r2SCAN + SOC gives holes in thenardite (Na2SO4) (space group Fddd) (remark: The holes are so heavy that they may hop rather than move in bands, which the calculation assumes) a Seebeck coefficient at 600 K (doping 1e+18 per cm³) of 820 μV/K, a Seebeck coefficient at 600 K (doping 1e+19 per cm³) of 621 μV/K, a Seebeck coefficient at 600 K (doping 1e+20 per cm³) of 423 μV/K and a Seebeck coefficient at 600 K (doping 1e+21 per cm³) of 222 μV/K.

HSE06 + SOC gives electrons in the conduction band of LaP₅ (space group P2₁/m) a Seebeck coefficient at 600 K (doping 1e+18 per cm³) of -532 μV/K, a Seebeck coefficient at 600 K (doping 1e+19 per cm³) of -386 μV/K, a Seebeck coefficient at 600 K (doping 1e+20 per cm³) of -196 μV/K and a Seebeck coefficient at 600 K (doping 1e+21 per cm³) of -59 μV/K.